Calculations on Cd1 Cs2 F6 Pd1 (space group I4/mmm, #139) with r2SCAN yield a volume of the unit cell of 372.6 Å³ and a number of formula units Z of 2. Calculations on UWC2 (space group Pnma) with r2SCAN yield a unit-cell volume (Z = 4) of 203.0 Å³. Calculations on Mg1 Pt2 Zr1 (space group Cmcm, #63) with r2SCAN yield a volume of the conventional unit cell (Z = 4) of 285.5 Å³ and a volume per atom of 17.84 Å³. With optB88-vdW, we obtain for F6 Pb1 Rb2 Zn1 (space group Fm-3m, #225) a conventional cell volume of 718.1 Å³ and a number of atoms in the cell of 40. With PET-MAD-S 1.6 (machine-learned potential), we obtain for Cd4 Hg1 Se1 Te4 (space group P1, #1) a volume of the conventional unit cell of 339.7 Å³, a number of atoms in the cell of 10 and a volume per atom of 33.97 Å³. With revPBE, we obtain for ErFeO3 orthoferrite a conventional cell volume (20 atoms) of 229.8 Å³. With HSE06, we obtain for Ag2 Ru1 Zr1 (space group I4/mmm, #139) a unit cell volume of 134.9 Å³ and a number of atoms in the cell of 8. Calculations on K3Sc3PoSe5 (space group P-62m) with r2SCAN yield a volume of the conventional unit cell (24 atoms) of 657.1 Å³.